DFT results

PBEsol run on monoclinic Sr2CaPt7Al2 (#12), Ge dopant on an Al site, site fraction 1/6 finished: substitution energy E_sub = 0.75 eV
HSE06 run on V7Al (R-3m), Zn substituting for Al, 1 in 4 (remark: doubtful: it includes the strain energy of another functional's geometry) finished: substitution energy E_sub = 0.84 eV
r2SCAN run on Ruddlesden-Popper Ba2ZrO4, Sn dopant on a Zr site, site fraction 1/5 finished: substitution energy E_sub = 5.36 eV
GAM run on MgHg2Zn2Te5 (I-4m2), Au substituting for Mg, 1 in 5 (remark: doubtful: it includes the strain energy of another functional's geometry) finished: substitution energy E_sub = 1.49 eV